r²SCAN+U shifted to the HSE06 gap run on potassium sodium manganese oxide K2NaMnO4 in Fddd, no. 70 finished: refractive index at long wavelengths = 1.77, electronic permittivity = 3.14, refractive index at 589 nm = 1.82, birefringence at long wavelengths = 0.017, birefringence at 589 nm = 0.019, Abbe number = 22